LiBa3Sn3 (space group C2/m) by r2SCAN+rVV10 → total magnetic moment 0.00 μB/formula unit
triclinic zirconium titanium vanadium oxide ZrTiV2O8 (space group P1) by LDA (remark: another spin order may be lower) → total magnetic moment 2.00 μB/formula unit